DFT results

C8H6Cl2O2 (P-1); r2SCAN+rVV10; elastic tensor component C45: -1.3 GPa; elastic tensor component C46: -2.0 GPa; elastic tensor component C56: 0.3 GPa
GaK3Te3 (P21/c); r2SCAN+rVV10; elastic tensor component C44: 5.0 GPa; elastic tensor component C55: 10.0 GPa; elastic tensor component C66: 2.9 GPa; elastic tensor component C15: 3.2 GPa; elastic tensor component C25: -3.7 GPa; elastic tensor component C35: 2.9 GPa
Zn3Cu2Mg4 (C2/m); r²SCAN; elastic tensor component C46: -20.3 GPa
BaNb2O11P2 (R-3c); r²SCAN; elastic tensor component C11: 110 GPa; elastic tensor component C12: -8.5 GPa; elastic tensor component C13: 30.4 GPa; elastic tensor component C33: 97.4 GPa; elastic tensor component C44: 47.7 GPa; elastic tensor component C14: -11.0 GPa
Cu2O(SeO4) (C2/m); r²SCAN; elastic tensor component C46: 20.0 GPa
Ni4LaB (P6/mmm); r²SCAN; elastic tensor component C11: 251 GPa; elastic tensor component C12: 106 GPa; elastic tensor component C13: 101 GPa; elastic tensor component C33: 276 GPa; elastic tensor component C44: 63.7 GPa
Zn2Zr6Hf (P-1); r²SCAN; elastic tensor component C11: 151 GPa; elastic tensor component C12: 72.5 GPa; elastic tensor component C13: 65.5 GPa; elastic tensor component C22: 135 GPa; elastic tensor component C23: 66.8 GPa; elastic tensor component C33: 166 GPa
Ir5Mg2B2As (P4/mbm); r²SCAN; elastic tensor component C11: 356 GPa; elastic tensor component C12: 163 GPa; elastic tensor component C13: 160 GPa; elastic tensor component C33: 401 GPa; elastic tensor component C44: 85.2 GPa; elastic tensor component C66: 113 GPa
Y2Co5B4 (Fmmm); r²SCAN; elastic tensor component C44: 118 GPa; elastic tensor component C55: 137 GPa; elastic tensor component C66: 85.3 GPa
InPO4 (Pnma); r²SCAN; elastic tensor component C11: 224 GPa; elastic tensor component C12: 81.5 GPa; elastic tensor component C13: 82.1 GPa; elastic tensor component C22: 172 GPa; elastic tensor component C23: 53.5 GPa; elastic tensor component C33: 139 GPa
SnZn2Hf2 (Cmmm); r²SCAN; elastic tensor component C44: 46.7 GPa; elastic tensor component C55: 85.4 GPa; elastic tensor component C66: 86.3 GPa
V4ZnCu3O14 (P1); r²SCAN; elastic tensor component C44: 45.2 GPa; elastic tensor component C55: 47.0 GPa; elastic tensor component C66: 29.7 GPa; elastic tensor component C14: -1.4 GPa; elastic tensor component C15: -9.4 GPa; elastic tensor component C16: -24.4 GPa
Eu5B3O9Cl (C2221); r²SCAN; elastic tensor component C44: 26.0 GPa; elastic tensor component C55: 13.4 GPa; elastic tensor component C66: 29.3 GPa
SnAl2BaS6 (C2/c); r2SCAN+rVV10; elastic tensor component C46: 10.2 GPa
SnMgCu2Se4 (Pmn21); r²SCAN; elastic tensor component C44: 19.1 GPa; elastic tensor component C55: 17.2 GPa; elastic tensor component C66: 19.8 GPa
Co2Pr2I (P63/mmc); r2SCAN+rVV10; elastic tensor component C11: 99.0 GPa; elastic tensor component C12: 50.2 GPa; elastic tensor component C13: 30.1 GPa; elastic tensor component C33: 107 GPa; elastic tensor component C44: 27.4 GPa
Y2B4C (Immm); r²SCAN; elastic tensor component C11: 352 GPa; elastic tensor component C12: 33.9 GPa; elastic tensor component C13: 97.2 GPa; elastic tensor component C22: 458 GPa; elastic tensor component C23: 54.0 GPa; elastic tensor component C33: 313 GPa
C12H24N3O12Tb (R3); r2SCAN+rVV10; elastic tensor component C11: 30.5 GPa; elastic tensor component C12: 10.5 GPa; elastic tensor component C13: 13.4 GPa; elastic tensor component C33: 50.3 GPa; elastic tensor component C44: 13.0 GPa; elastic tensor component C14: 1.1 GPa
Mn2Pd2Au3 (C2/m); r²SCAN; elastic tensor component C44: 62.6 GPa; elastic tensor component C55: 42.4 GPa; elastic tensor component C66: 71.1 GPa; elastic tensor component C15: -11.1 GPa; elastic tensor component C25: 3.0 GPa; elastic tensor component C35: 10.6 GPa
NbOI2 (C2); r2SCAN+rVV10 and r2SCAN; elastic tensor component C11: 28.7 GPa; elastic tensor component C12: 7.2 GPa; elastic tensor component C13: 17.9 GPa; elastic tensor component C22: 130 GPa; elastic tensor component C23: 9.8 GPa; elastic tensor component C33: 94.1 GPa
Rh4NbZr5 (P4/mmm); r²SCAN; elastic tensor component C11: 196 GPa; elastic tensor component C12: 177 GPa; elastic tensor component C13: 121 GPa; elastic tensor component C33: 230 GPa; elastic tensor component C44: 43.2 GPa; elastic tensor component C66: 50.5 GPa
C17H11LaO11 (P-1); r2SCAN+rVV10; elastic tensor component C11: 76.0 GPa; elastic tensor component C12: 21.4 GPa; elastic tensor component C13: 13.2 GPa; elastic tensor component C22: 20.4 GPa; elastic tensor component C23: 19.3 GPa; elastic tensor component C33: 38.4 GPa
In7Cr9S24 (Cm); r²SCAN; elastic tensor component C11: 116 GPa; elastic tensor component C12: 46.9 GPa; elastic tensor component C13: 41.3 GPa; elastic tensor component C22: 116 GPa; elastic tensor component C23: 40.5 GPa; elastic tensor component C33: 126 GPa
Y3CTe (Cmcm); r²SCAN; elastic tensor component C11: 161 GPa; elastic tensor component C12: 39.1 GPa; elastic tensor component C13: 39.3 GPa; elastic tensor component C22: 89.6 GPa; elastic tensor component C23: 60.6 GPa; elastic tensor component C33: 159 GPa
SrLaNi4Si2 (P-6m2); r²SCAN; elastic tensor component C11: 206 GPa; elastic tensor component C12: 74.5 GPa; elastic tensor component C13: 46.8 GPa; elastic tensor component C33: 142 GPa; elastic tensor component C44: 19.9 GPa
α-Mg2C3; r²SCAN; elastic tensor component C11: 199 GPa; elastic tensor component C12: 80.2 GPa; elastic tensor component C13: 58.9 GPa; elastic tensor component C22: 150 GPa; elastic tensor component C23: 55.6 GPa; elastic tensor component C33: 142 GPa
BiBa2Te4 (C2/m); r2SCAN+rVV10 (remark: elastically unstable); elastic tensor component C46: 7.2 GPa
Tl2Zn(H2P2O7)2·2H2O (P-1); r²SCAN; elastic tensor component C44: 10.1 GPa; elastic tensor component C55: 6.1 GPa; elastic tensor component C66: 7.4 GPa; elastic tensor component C14: -0.3 GPa; elastic tensor component C15: 2.0 GPa; elastic tensor component C16: 6.9 GPa
GaIn2Ti9 (P4/mmm); r²SCAN; elastic tensor component C11: 111 GPa; elastic tensor component C12: 103 GPa; elastic tensor component C13: 91.3 GPa; elastic tensor component C33: 119 GPa; elastic tensor component C44: 84.8 GPa; elastic tensor component C66: 81.8 GPa
Li2PbO3 (C2/c); r²SCAN; elastic tensor component C44: 34.7 GPa; elastic tensor component C55: 35.2 GPa; elastic tensor component C66: 59.6 GPa; elastic tensor component C15: -24.5 GPa; elastic tensor component C25: 27.4 GPa; elastic tensor component C35: 1.7 GPa
Ga2TeSeS (Cc); r2SCAN+rVV10; elastic tensor component C44: 26.7 GPa; elastic tensor component C55: 23.3 GPa; elastic tensor component C66: 14.0 GPa; elastic tensor component C15: 1.5 GPa; elastic tensor component C25: 0.6 GPa; elastic tensor component C35: 2.2 GPa
ZnSn2As3 (Cc); r2SCAN+rVV10 (remark: elastically unstable); elastic tensor component C46: 13.3 GPa